Computed values

GGA-PBE run on zinc-blende InSb finished: conventional cell volume (Z = 4) = 294.8 Å³